Calculated properties

When 1T-HfSe2 (under biaxial strain of -3.6% in the (0001) plane) is calculated with PET-OMat-S+D3(BJ) (machine-learned potential), the E_strain is 27.29 meV per atom and the direction-averaged in-plane stress σip (positive for tension) is -5.142 GPa.
When Ta3Nb3As3Sb2P (C2) (under biaxial strain of -2.25% in the (001) plane, other dimensions fixed) is calculated with r2SCAN, the E_strain is 25.60 meV per atom and the direction-averaged in-plane stress σip (positive for tension) is -10.47 GPa.
When SC16 GaAs ([001] axis strained uniaxially by +3%) is calculated with BEEF-vdW, the E_strain is 5.478 meV per atom and the longitudinal stress in uniaxial tension (+) or compression (−) is 2.714 GPa.
When MgZnO2 (R3m) (+3.6% biaxial strain in the (10-10) plane, other dimensions held) is calculated with LDA, the E_strain is 28.10 meV per atom and the direction-averaged in-plane stress σip (positive for tension) is 10.07 GPa.
We ran LDA on SnSe2O6 (P2_1/c) (under biaxial strain of +2.4% in the (100) plane, other dimensions fixed) and found that its E_strain is 5.248 meV per atom and its direction-averaged in-plane stress σip (positive for tension) is 2.368 GPa.
When SiO2 (Ia-3d) (+0.75% biaxial strain in the (111) plane) is calculated with non-SCC DFTB (tight binding), the E_strain is 0.830 meV per atom and the direction-averaged in-plane stress σip (positive for tension) is 1.081 GPa.
When Pb4CdSTe4 (R-3m) ([1-100] axis strained uniaxially by +2%) is calculated with r²SCAN+rVV10, the E_strain is 1.777 meV per atom and the longitudinal stress in uniaxial tension (+) or compression (−) is 0.904 GPa.
We ran optPBE-vdW on beta-HgS ([001] axis strained uniaxially by +1%) and found that its E_strain is 0.145 meV per atom and its longitudinal stress in uniaxial tension (+) or compression (−) is 0.181 GPa.
When CsRbK2Pt2Te4 (C2) (+0.5% biaxial strain in the (010) plane) is calculated with PET-OMat-S (machine-learned potential), the E_strain is 0.341 meV per atom and the direction-averaged in-plane stress σip (positive for tension) is 0.303 GPa.
When NaCuC2 (P4/mmm) ([100] axis strained uniaxially by +1%) is calculated with r²SCAN+D4, the E_strain is 0.220 meV per atom and the longitudinal stress in uniaxial tension (+) or compression (−) is 0.417 GPa.
We ran r2SCAN on InGa2BP4 (R3m) (+1% biaxial strain in the (0001) plane) and found that its E_strain is 2.207 meV per atom and its direction-averaged in-plane stress σip (positive for tension) is 1.793 GPa.
When TaV2MoO6 (R3) (under biaxial strain of +0.8% in the (0001) plane) is calculated with PET-OMat-S (machine-learned potential) (remark: doubtful: it relaxed to a cell whose proportions differ from the given one's by over 8%), the E_strain is 1.107 meV per atom and the direction-averaged in-plane stress σip (positive for tension) is 1.865 GPa.
We ran PET-OMat-S (machine-learned potential) on CoNiGe2Si2 (R3m) (under biaxial strain of +3% in the (0001) plane, other dimensions fixed) and found that its E_strain is 21.21 meV per atom and its direction-averaged in-plane stress σip (positive for tension) is 7.521 GPa.
When cubic Ca2Sn ([001] axis strained uniaxially by -1%) is calculated with PBEsol, the E_strain is 0.697 meV per atom and the longitudinal stress in uniaxial tension (+) or compression (−) is -0.609 GPa.
When La2CrMoO8 (C2) (+3% uniaxial deformation along [001], cell otherwise fixed) is calculated with SevenNet-0 (machine-learned potential), the E_strain is 4.992 meV per atom and the longitudinal stress in uniaxial tension (+) or compression (−) is 3.615 GPa.
We ran SevenNet-l3i5 (machine-learned potential) on Ba2RuAlO6 (Fm-3m) (shear strain of +1.5% between the [110] and [001] directions) (remark: not the ground state) and found that its E_strain is 0.956 meV per atom and its τ_shear is 1.597 GPa.
We ran PBEsol on Ca4N2ClI (P-6m2) (-1% uniaxial strain along [11-20]) and found that its E_strain is 0.726 meV per atom and its longitudinal stress in uniaxial tension (+) or compression (−) is -1.159 GPa.
When LaPdGe2Si (I4mm) (under biaxial strain of +2% in the (100) plane, other dimensions fixed) is calculated with HSE06 (remark: doubtful), the E_strain is 10.99 meV per atom.
We ran PBEsol on In5AlP5Sb (Pmm2) ([100] axis strained uniaxially by -2%) and found that its E_strain is 2.883 meV per atom and its longitudinal stress in uniaxial tension (+) or compression (−) is -1.784 GPa.
When GeSb4Se7 (P-3m1) (+0.5% uniaxial strain along [1-100]) is calculated with rev-vdW-DF2, the E_strain is 0.135 meV per atom and the longitudinal stress in uniaxial tension (+) or compression (−) is 0.343 GPa.
We ran vdW-DF-cx on PoGa2S4 (I4/m) (under biaxial strain of +2.4% in the (001) plane) and found that its E_strain is 3.245 meV per atom and its direction-averaged in-plane stress σip (positive for tension) is 1.023 GPa.
We ran r2SCAN on Ni5In2 (Cccm) (under biaxial strain of +3% in the (001) plane, other dimensions fixed) (remark: doubtful) and found that its E_strain is 24.84 meV per atom.
When Sn2As2Te5 (P-3m1) (-1.5% biaxial strain in the (0001) plane) is calculated with r²SCAN+rVV10, the E_strain is 3.507 meV per atom and the direction-averaged in-plane stress σip (positive for tension) is -1.266 GPa.
When AlB2PAs2 (Imm2) (+3.6% uniaxial strain along [010]) is calculated with PBEsol, the E_strain is 12.68 meV per atom and the longitudinal stress in uniaxial tension (+) or compression (−) is 7.123 GPa.